Computed values

With PBEsol+D3(BJ), we obtain for CdNa2Cl4 (Cmmm) a cell volume (14 atoms) of 325.7 Å³.